With HSEsol, we obtain for BaGe$_2$S$_5$ [P31m] a net moment of 0.00 μB/formula unit.
Calculations on Mn$_4$Rh$_4$CoIr$_3$Si$_4$ [P$\bar{4}$3m] with PBEsol (remark: another spin order may be lower) yield a net moment of 19.40 μB/formula unit.
With HSE06, we obtain for GaAlO$_3$ [P6$_3$/mmc] a net moment of 0.00 μB/formula unit.
Calculations on GdAu2Sb2 [P21/m] with PBE+U yield a net moment of 0.00 μB/formula unit.
Calculations on BaNi2Si2 [I4/mmm] with r2SCAN yield a net moment of 0.00 μB/formula unit.
With r2SCAN+rVV10, we obtain for Cs$_2$ScGaCl$_6$ [Fm$\bar{3}$m] a net moment of 0.00 μB/formula unit.
With r2SCAN, we obtain for Li$_6$Sb$_2$O$_7$ [P1] a net moment of 0.00 μB/formula unit.
With r2SCAN+U, we obtain for orthorhombic GdMn$_2$O$_5$ a net moment of 0.00 μB/formula unit.
Calculations on Tl2In [Cmmm] with r2SCAN yield a net moment of 0.00 μB/formula unit.
With r2SCAN, we obtain for TiMnCoSi [P4$_2$/mmc] a net moment of 0.00 μB/formula unit.
Calculations on Y2ScZn2 [Immm] with r2SCAN yield a net moment of 1.17 μB/formula unit.
With r2SCAN, we obtain for Sc$_2$HfCo$_2$ [Cmmm] a net moment of 0.00 μB/formula unit.
Calculations on Mn$_{12}$Zn$_4$CN$_3$ [P4/mmm] with r2SCAN yield a net moment of 14.89 μB/formula unit.
Calculations on TiFe$_2$Al [P4/mmm] with LDA+SOC yield a net moment of 0.32 μB/formula unit.
Calculations on La$_2$CoTiO$_6$ [Fm$\bar{3}$m] with PBEsol (remark: another spin order may be lower) yield a net moment of 1.0 μB/formula unit.
With HSEsol, we obtain for SnO$_2$ [P3$_2$21] a net moment of 0.00 μB/formula unit.